Simulation summary

Al2TeSe4 (I4/m) | derived from AMSET without the carriers' screening of phonons (r2SCAN's bands fitted to HSE06's, with spin-orbit coupling), and from the phonons' Boltzmann equation (r2SCAN+rVV10) | ZT at optimal n-type doping (T = 300 K, calculated κL) 0.0393